Calculated properties

Formula	Space group	Functional	Result
trigonal CsInCdBr₆ (cesium indium cadmium bromide)	P312, trigonal	mBEEF	unit cell volume (Z = 1) 360.5 Å³; volume per atom 40.05 Å³
monoclinic Ni₂SbAs₂P	Pm, monoclinic	r2SCAN	unit cell volume 100.5 Å³; number of formula units Z 1
RbPdF6	R-3m	optPBE-vdW	cell volume (hexagonal axes, 24 atoms) 389.1 Å³; volume per atom 16.21 Å³
tetragonal intermetallic Zr₃In₂Al	P4/mmm, tetragonal	r2SCAN	conventional cell volume 126.3 Å³; number of formula units Z 1; volume per atom 21.05 Å³
cubic In₄Sb₃P	P4̄3m, cubic	PET-OMAD-S (machine-learned potential)	unit cell volume 256.5 Å³; number of formula units Z 1
monoclinic intermetallic MnAu₈Cu₂	C2/m, monoclinic	PET-OMat-S (machine-learned potential)	cell volume V (22 atoms) 365.6 Å³
tetragonal intermetallic TiPt₅Be₄	P4/mmm, tetragonal	r2SCAN	unit cell volume (10 atoms) 121.0 Å³
tetragonal intermetallic Mg₃ScNi₄	P4/mmm, tetragonal	r2SCAN	conventional cell volume 113.8 Å³; number of atoms in the cell 8